Simulation summary

| Crystal | Space group | Case | Functional | Os isomer shift relative to a ¹⁸⁹Ir source [mm/s] |
|---|---|---|---|---|
| UOs4B4 | I41/acd | 189Os Mössbauer spectrum | r2SCAN meta-GGA | 0.19 |
| KLa2OsO6 | P21/c | 189Os Mössbauer spectrum | r2SCAN meta-GGA | -0.07 |